DFT results

Formula & Case & Functional & Remark & Electron Schottky barrier height shift, doped minus undoped [eV] \\
\hline
Pt dopant on the interfacial Co site of the CoSi$_2$(110)/Si(110) contact & 1.59 × 10¹⁴ atoms per square centimeter & HSE & an idealized interface; the same calculation in r2SCAN failed its lab check & -0.01 \\
(0001)-oriented Er$_3$Si$_5$ contact on (111)-oriented silicon, with gallium substituted for silicon at the interface & 1.3 × 10¹⁴ atoms per square centimeter & HSE & a nearly equal site gives another shift; a coarse k-mesh; an idealized interface; the same calculation in r2SCAN failed its lab check & 0.24 \\